{"formula": "Bi2Sb2Te2S", "sg": "R-3m", "xc": "r²SCAN+D4", "magnetic moment per formula unit [μB]": 0.00}
{"formula": "BaSr5Fe2Ga2O12", "sg": "Amm2", "xc": "r²SCAN+U", "magnetic moment per formula unit [μB]": 0.00}
{"formula": "Y2HfO5", "sg": "Pnma", "xc": "DFT-r2SCAN", "magnetic moment per formula unit [μB]": 0.00}
{"formula": "Ag16Ta15TcO48", "sg": "P1", "xc": "DFT-r2SCAN", "magnetic moment per formula unit [μB]": 0.00}
{"formula": "Sm2MgZrO6", "sg": "P21/c", "xc": "DFT-HSE06", "remark": "4f moments left out", "magnetic moment per formula unit [μB]": 0.00}
{"formula": "MnNi4Al3", "sg": "Im-3m", "xc": "DFT-r2SCAN", "magnetic moment per formula unit [μB]": 0.00}
{"formula": "Sn2W3O8", "sg": "R3m", "xc": "HSEsol", "magnetic moment per formula unit [μB]": 0.00}
{"formula": "Sc3Cu2", "sg": "P4/mbm", "xc": "DFT-r2SCAN", "magnetic moment per formula unit [μB]": 1.42}
{"formula": "Mn2SiO4", "sg": "Pnma", "xc": "HSE06+D3", "remark": "D3 may have made this false; in its own antiferromagnetic order", "magnetic moment per formula unit [μB]": 0.00}
{"formula": "LiYbRhSb", "sg": "F-43m", "xc": "DFT-PBEsol", "magnetic moment per formula unit [μB]": 0.36}
{"formula": "Ba2Zr3S8", "sg": "C2/m", "xc": "r²SCAN+rVV10", "magnetic moment per formula unit [μB]": 0.00}
{"formula": "TiH", "sg": "Ibam", "xc": "DFT-r2SCAN", "magnetic moment per formula unit [μB]": 0.00}
{"formula": "RbMgAsO4·6H2O", "sg": "Pmn21", "xc": "HSE06+D3", "magnetic moment per formula unit [μB]": 0.00}
{"formula": "YCuSi", "sg": "P63/mmc", "xc": "DFT (LDA)", "magnetic moment per formula unit [μB]": 0.00}
{"formula": "Li2Mg6NiCu6Sn7", "sg": "R3", "xc": "DFT-r2SCAN", "magnetic moment per formula unit [μB]": 0.00}
{"formula": "WOs2Ir", "sg": "P2/m", "xc": "DFT-r2SCAN", "magnetic moment per formula unit [μB]": 0.00}